Calculated properties

Task: estimate the HSE06 + SOC result for zirconium pentatelluride (ZrTe$_5$) [Cm].
Answer: intrinsic σ/τ at 300 K 0.0043 ×10¹⁸ per Ω m s, intrinsic σ/τ at 600 K 0.29 ×10¹⁸ per Ω m s and intrinsic σ/τ at 900 K 1.6 ×10¹⁸ per Ω m s